DFT results

[r²SCAN+rVV10 with HSE06 band edges] RbNdSe2(0001) with a KLaO2(0001) overlayer (remark: 4f levels left out): valence offset (film less substrate) = -0.752 eV, conduction offset (film less substrate) = 1.87 eV